Crystal  Symmetry  Case  Theory  Remark  600 K Seebeck coefficient when doped to 1e+18 carriers per cubic centimeter [μV K⁻¹]  600 K Seebeck coefficient when doped to 1e+19 carriers per cubic centimeter [μV K⁻¹]  600 K Seebeck coefficient when doped to 1e+20 carriers per cubic centimeter [μV K⁻¹]  600 K Seebeck coefficient when doped to 1e+21 carriers per cubic centimeter [μV K⁻¹]
AgTiO(AsO$_4$)  C2/c  holes  r2SCAN + spin-orbit coupling  The holes are so heavy that they may hop rather than move in bands, which the calculation assumes  798  599  401  200
K2Zr(IO3)6  R-3  electrons  r2SCAN + spin-orbit coupling  -  -735  -537  -338  -137